DFT results

| Compound | Symmetry | Functional | Remark | Wavenumber of the strongest IR band [1/cm] |
|---|---|---|---|---|
| CaNiSi2O6 | C2/c | r2SCAN+U | with a line 90% as strong at 951 cm⁻¹ | 873 |